Calculated properties

Compound & Theory & Result \\
\hline
P4/mmm NbIr(101) on R-3 CaMgC2O6(10-11) & r2SCAN+rVV10 & closest atomic contact across the interface 2.30 Å; potential step due to the interface dipole 1.57 eV \\
rhombohedral LiPb(11-20) grown on cubic lithium fluoride (100), lattice match 2 & r2SCAN+rVV10 & closest atomic contact across the interface 1.88 Å; potential step due to the interface dipole 1.08 eV \\
P3121 GeO2(10-10) on P42/m La2Pd2O5(110) & r2SCAN+rVV10 & closest atomic contact across the interface 1.76 Å; potential step due to the interface dipole 2.93 eV \\
Pm-3m TbHg(110) on P-3m1 HfS2(0001) & r2SCAN+rVV10 & closest atomic contact across the interface 2.65 Å; potential step due to the interface dipole -1.49 eV \\
orthorhombic V$_{2}$MoO$_{8}$(010) grown on tetragonal barium titanate (110) & r2SCAN+rVV10 & closest atomic contact across the interface 1.79 Å \\
I41/amd YSi2(001) on Pnma SrHfO3(010) & r2SCAN+rVV10 & closest atomic contact across the interface 1.79 Å; potential step due to the interface dipole 1.43 eV \\
orthorhombic copper germanide (001) grown on tetragonal thorium oxysulfide (001) & r2SCAN+rVV10 & closest atomic contact across the interface 2.25 Å; potential step due to the interface dipole -0.17 eV \\
cubic ZrIr$_{3}$(100) grown on cubic lithium fluoride (100) & r2SCAN+rVV10 & closest atomic contact across the interface 2.41 Å; potential step due to the interface dipole 2.25 eV \\
hexagonal carbon(0001) grown on cubic rubidium bromide (100) & r2SCAN+rVV10 & closest atomic contact across the interface 3.56 Å; potential step due to the interface dipole -0.10 eV \\
hexagonal SrAg$_{5}$(10-10) grown on orthorhombic Sr$_{3}$P$_{4}$(010) & r2SCAN+rVV10 & closest atomic contact across the interface 2.51 Å; potential step due to the interface dipole 1.43 eV \\
Pm-3m ScAl3(100) on P4/nmm PrSF(001) & r2SCAN+rVV10 & closest atomic contact across the interface 2.51 Å; potential step due to the interface dipole -1.22 eV \\
cubic VIr$_{3}$(100) grown on orthorhombic zinc orthostannate (001) [spinel (100)] & r2SCAN+rVV10 & closest atomic contact across the interface 1.76 Å; potential step due to the interface dipole 1.03 eV \\